Simulation summary

Compound	Space group	System	Functional	Remark	Result
Sc3AgAl2	P4/mmm	on the lattice of Sc3CuAl2	HSE	-	calculated E_gap 0.0 eV
GaGeAsSe	P3m1	temperature: 600 K	r2SCAN+rVV10	-	v_median of heat carriers along the axis of largest κ 1.9 km/s; median relaxation time of heat-carrying phonons along the highest-κ direction 19 ps
C	-	Cu migration by the interstitial mechanism, diamond-cubic, charge 0, unpaired electrons: 1	RPA+ on r2SCAN's orbitals	The program warned of lost_moment	3D migration barrier 0.20 eV
hexagonal chromium disilicide	-	-	r²SCAN	-	(s11 + s12) at T = 0 K 2.20 1/TPa; elastic compliance S13 at 0 K -0.54 1/TPa; elastic compliance S33 at 0 K 2.53 1/TPa
GaAs₀.₀₆₂₅Sb₀.₉₃₇₅/InAs, strained to GaSb (001)	-	-	HSE06 with spin–orbit coupling	-	conduction band offset (second layer relative to the first layer) -0.788 eV; valence band offset (first layer relative to the second layer) 0.550 eV; calculated band gap of the first layer 0.500 eV; calculated band gap of the second layer 0.263 eV
Mg2Si	Pnma	-	r2SCAN with spin–orbit coupling	The undoped crystal's own electrons and holes change the coefficient by 10 μV/K or more up to 10²¹ per cm³ at 300 K, up to 10²¹ at 600 K and up to 10²¹ at 900 K, and the second set's often at heavier doping and lower temperature too. Those values hang on the overlap, and on giving electrons and holes the same relaxation time. r2SCAN can close a real gap	a-axis Seebeck coefficient α_a (undoped, T = 300 K) -3 μV/K; a-axis Seebeck coefficient α_a (undoped, T = 600 K) -6 μV/K; a-axis Seebeck coefficient α_a (undoped, T = 900 K) -7 μV/K; Seebeck coefficient along b at zero doping and T = 300 K 20 μV/K; Seebeck coefficient along b at zero doping and T = 600 K 33 μV/K; Seebeck coefficient along b at zero doping and T = 900 K 38 μV/K
Ti4AlC2Bi	P-6m2	-	r²SCAN	-	shear modulus 89.2 GPa; elastic modulus 219 GPa; Poisson coefficient 0.23; crystal density 6.30 g/cc; hydrostatic bulk modulus 134 GPa; universal anisotropy 0.03
Ba-Sr-Mg-In compound Ba₂Sr₄MgIn	P4mm	-	r²SCAN	-	electronic DOS in a window of about ±0.4 eV centered on the Fermi energy 0.997 states/eV per atom
mercury nickel oxide (HgNiO)	Cmmm	-	r²SCAN	-	net magnetization 0.33 T; P(E_F) -28 %
La-Mg-Cu compound La₂Mg₃Cu₂	C2/m	-	r²SCAN	metallic, and in good metals electrons carry most of the heat	ratio of bulk modulus to shear modulus 2.34; longitudinal speed of sound 4.00 km/s; v_t 2.09 km/s; mean sound velocity v_m 2.34 km/s; θ_Debye 242 K; κ_ph,min 0.55 W m⁻¹ K⁻¹
lanthanum scandium zirconium phosphide (La₂ScZrP₄)	P2/m	-	r²SCAN	-	bare Drude plasma energy 3.74 eV; minimum unscreened plasma energy over polarizations 3.66 eV; position of the lowest plasmon resonance 0.95 eV; width of the transparent region above the plasmon frequency 0.09 eV; fraction of incident sunlight absorbed by an opaque specimen 61 %; VLT (10 nm film) 35 %
C₄₂H₂₂N₈O₂	C2	-	HSE	-	calculated E_gap 1.4 eV